DFT results

formula & space group & functional & cell volume (hexagonal axes) [Å³] & number of formula units Z & volume per atom [Å³] \\
\hline
rhombohedral Ge1 Mg1 O3 & No. 155 & rigid-ion Morse (force field) & 293.8 & 6 & 9.792 \\